DFT results

WC gives HfZrPdS6 (space group P1, no. 1) (remark: doubtful) a conduction-band effective mass of 0.52 m₀.

r2SCAN+rVV10 gives C9H8CuN4O3 (space group P-1, no. 2) a conduction-band effective mass of 48.00 m₀.

r2SCAN+rVV10 gives K2SnAs2Se6 (space group P-3) a conduction-band effective mass of 0.49 m₀.

r2SCAN predicts that SrAs2O6 (space group C2/c, no. 15) has a conduction-band effective mass of 0.49 m₀.

r2SCAN+U gives BiFeIn2O6 (space group R3) a conduction-band effective mass of 14.00 m₀.

r2SCAN+rVV10 predicts that TlReO2F4 (space group P-42_1m, no. 113) has a conduction-band effective mass of 14.00 m₀.

r2SCAN+U gives RaCoO2Cl (space group Cmcm, no. 63) a conduction-band effective mass of 2.00 m₀.

r2SCAN predicts that MgPdTeO6 (space group P-31c, no. 163) has a conduction-band effective mass of 3.10 m₀.

r2SCAN predicts that RbNpSbO6 (space group Imma, no. 74) has a conduction-band effective mass of 1.00 m₀.

MS2 gives BiGaTeO6 (space group P312, no. 149) a conduction-band effective mass of 0.44 m₀.

mBEEF gives Cs3AuBr2 (space group I4/mmm, no. 139) a conduction-band effective mass of 0.55 m₀.

AK13 gives Pb3CdSnS5 (space group R3m, no. 160) a conduction-band effective mass of 0.32 m₀.